{"formula": "(11-20) In1 S1 Ti2 surface", "sg": "No. 160", "case": "6.7 Å film", "xc": "r2SCAN", "WF [eV]": 4.1}
{"formula": "Rb2GeBr2F4", "sg": "I4/mmm", "xc": "r2SCAN+rVV10", "Vzz(F) [×10²¹ V/m²]": 14.5, "ηQ(F)": 0.09}
{"formula": "Br6 Cs2 Pu1", "sg": "No. 164", "xc": "PBEsol", "VRH shear modulus G [GPa]": 5.15, "VRH Young's modulus [GPa]": 13.46, "C11 [GPa]": 24.53, "C12 [GPa]": 8.99, "C13 [GPa]": 5.53, "C33 [GPa]": 18.00}
{"formula": "TiNbMn", "sg": "I4mm", "xc": "r2SCAN", "color coordinate L*": 83, "color coordinate a*": -1, "CIELAB yellow-blue coordinate b*": 0.00, "metric chroma C*ab": 1}